First-principles data

wurtzite ZnO (space group P6_3mc), sodium–sulfur defect pair (Na_Zn–S_O)
functional: hybrid DFT (HSE06)
remark: Na_Zn–S_O(+5) can rearrange into a lower defect; the host may rearrange around Na_Zn–S_O(+5); Na_Zn–S_O(+5) may not be converged
net spin moment (charge +5): 0 μB

corundum (Al2O3), lanthanum–silicon defect pair (La_Al–Si_Al)
functional: hybrid DFT (HSE06)
remark: some electrons of La_Al–Si_Al(-3) may be the host's own
net spin moment (charge -3): 0 μB

zinc-blende SiC, substitutional beryllium impurity at the silicon site (Be_Si)
functional: hybrid DFT (HSE06)
net spin moment (charge -1): 1 μB
net spin moment (charge -2): 0 μB

ferroelectric orthorhombic HfO2, scandium–titanium defect pair (Sc_Hf–Ti_Hf)
functional: hybrid DFT (HSE06)
remark: some electrons of Sc_Hf–Ti_Hf(-6) may be the host's own; Sc_Hf–Ti_Hf(-6) may not be converged
net spin moment (charge -6): 1 μB

A-type La2O3, nitrogen–vacancy defect pair (N_O–V_O)
functional: hybrid DFT (HSE06)
remark: N_O–v_O(+6) has rearranged away from the named sites; N_O–v_O(+6) may not be converged; a level of N_O–v_O may be missing
net spin moment (charge +6): 1 μB

Cu2O (space group Pn-3m), magnesium–sodium defect pair (Mg_Cu–Na_Cu)
functional: hybrid DFT (HSE06)
net spin moment (charge +1): 0 μB

ZrHfO4 (space group Pc), aluminum–silicon defect pair (Al_Hf–Si_Hf), ordered mixed crystal
functional: hybrid DFT (HSE06)
remark: the host may rearrange around Al_Hf–Si_Hf(+2); another spin is within 0.1 eV
net spin moment (charge +2): 3 μB

h-BN (space group P63/mmc), B vacancy
functional: hybrid DFT (HSE06)
remark: v_B(-3) may not be converged; v_B can rearrange into a lower defect
net spin moment (charge -3): 0 μB

cubic In2O3, gallium–vacancy defect pair (Ga_In–V_In)
functional: hybrid DFT (HSE06)
remark: the host may rearrange around Ga_In–v_In(+1)
net spin moment (charge +1): 2 μB

wurtzite AlN, scandium–silicon defect pair (Sc_Al–Si_Al)
functional: hybrid DFT (HSE06)
net spin moment (charge +1): 0 μB
net spin moment (charge 0): 1 μB
net spin moment (charge -1): 0 μB

ZnGaInO4 (space group P2/m), silicon–vacancy defect pair (Si_Ga–V_In), ordered mixed crystal
functional: hybrid DFT (HSE06)
remark: Si_Ga–v_In(+2) can rearrange into a lower defect; the host may rearrange around Si_Ga–v_In(+2); a lower state of Si_Ga–v_In(+2) may be missing; Si_Ga–v_In can rearrange into a lower defect
net spin moment (charge +2): 2 μB

β-Ga2O3 (space group C2/m), Ge on Ga's site next to interstitial H
functional: hybrid DFT (HSE06)
net spin moment (charge +2): 0 μB
net spin moment (charge 0): 0 μB

cubic diamond (C), oxygen–sulfur defect pair (O_C–S_C)
functional: hybrid DFT (HSE06)
remark: O_C–S_C(0) has rearranged away from the named sites
net spin moment (charge 0): 0 μB

cubic CdTe, chlorine–gallium defect pair (Cl_Te–Ga_Cd)
functional: hybrid DFT (HSE06)
net spin moment (charge +2): 0 μB
net spin moment (charge 0): 0 μB

wurtzite GaN, cadmium–germanium defect pair (Cd_Ga–Ge_Ga)
functional: hybrid DFT (HSE06)
net spin moment (charge +1): 1 μB
net spin moment (charge 0): 0 μB

β-Si3N4, carbon–hafnium defect pair (C_N–Hf_Si)
functional: hybrid DFT (HSE06)
remark: some electrons of C_N–Hf_Si(-2) may be the host's own
net spin moment (charge -2): 1 μB

rutile SnO2 (space group P42/mnm), Al on Sn's site next to N on O's site
functional: hybrid DFT (HSE06)
net spin moment (charge +4): 0 μB
net spin moment (charge -1): 1 μB